* NaAgCO3 in P63/mmc: PBE volume of the conventional unit cell (12 atoms) 157.8 Å³
* hcp Mg in P63/mmc: r²SCAN volume of the conventional unit cell (2 atoms) 45.26 Å³
* MoPo2 in P6_3/mmc: r²SCAN+D4 volume of the conventional unit cell (Z = 2) 169.0 Å³, volume per atom 28.16 Å³
* In3PNSb in Imm2: PBE+D4 volume of the conventional unit cell 297.5 Å³, number of formula units Z 2, volume per atom 24.79 Å³
* AuSbO4 in C2/c: MACE-MPA-0+D3(BJ) (machine-learned potential) volume of the conventional unit cell 406.0 Å³, number of atoms in the cell 24
* MgZrAuPd in F-43m: PBEsol+SOC volume of the conventional unit cell 281.6 Å³, number of formula units Z 4, volume per atom 17.60 Å³
* LaBiO4 in C2/c: r²SCAN volume of the conventional unit cell 356.6 Å³, number of formula units Z 4
* Pb3Zn2S2Te3 in Cm: MACE-MPA-0 (machine-learned potential) volume of the conventional unit cell 649.6 Å³, number of formula units Z 2, volume per atom 32.48 Å³
* Mo4IrRhCu2 in P4/mmm: PET-OMat-S (machine-learned potential) volume of the conventional unit cell 114.7 Å³, number of atoms in the cell 8, volume per atom 14.34 Å³
* tetragonal AgGaS2: r²SCAN volume of the conventional unit cell 344.5 Å³, number of formula units Z 4
* Mn5PdGa3 in P-1: r²SCAN volume of the conventional unit cell (18 atoms) 260.5 Å³
* ZnSnS3 in R-3: PBEsol volume of the conventional unit cell (hexagonal axes) 637.6 Å³, number of atoms in the cell 30
* Mn7C in Cmcm: r²SCAN volume of the conventional unit cell 396.5 Å³, number of atoms in the cell 32
* TaCu5Al4 in P4/mmm: MS0 volume of the conventional unit cell 130.9 Å³, number of formula units Z 1
* Rb2Ba(CO3)2 in R-3m: r²SCAN volume of the conventional unit cell (hexagonal axes) 568.9 Å³, number of atoms in the cell 33, volume per atom 17.24 Å³
* Na4Ag2SbAs in Amm2: PET-MAD-S 1.6 (machine-learned potential) volume of the conventional unit cell 391.2 Å³, number of formula units Z 2
* Al3AsSb2 in I-4m2: PBEsol volume of the conventional unit cell (12 atoms) 325.0 Å³, volume per atom 27.09 Å³
* Ti3AlO6 in R3: PBEsol volume of the conventional unit cell (hexagonal axes, 30 atoms) 294.2 Å³, volume per atom 9.806 Å³
* Sn3P4 in P-43m: PBEsol volume of the conventional unit cell 169.0 Å³, number of atoms in the cell 7
* Ce2IrAg in P2_1/m: r²SCAN volume of the conventional unit cell (Z = 2) 202.3 Å³
* Na6Sr3P4S16 in R3m: r²SCAN volume of the conventional unit cell (hexagonal axes, Z = 3) 2015 Å³
* SrPtH2Cl8 in P-1: r²SCAN+rVV10 volume of the conventional unit cell (12 atoms) 285.2 Å³
* Ti2V4CoGa3 in R3m: r²SCAN volume of the conventional unit cell (hexagonal axes) 425.1 Å³, number of atoms in the cell 30, volume per atom 14.17 Å³
* Zn4SSeTe2 in R3m: Stillinger-Weber (force field) volume of the conventional unit cell (hexagonal axes) 598.3 Å³, number of formula units Z 3